Crystal	Symmetry	System	Theory	Result
CO2	P4_2/mnm, No. 136	at a pressure of 1.5 GPa	DFT-r2SCAN	calculated lowest direct band-gap energy E_dir 7.706 eV
Sr2BN2F	Pnma, No. 62	nitrogen antisite on the boron site (NB)	r²SCAN with HSE06 band edges	no. of unpaired electrons for defect charge +2 0.00; no. of unpaired electrons for defect charge +1 1; no. of unpaired electrons for defect charge 0 0.00; no. of unpaired electrons for defect charge -1 1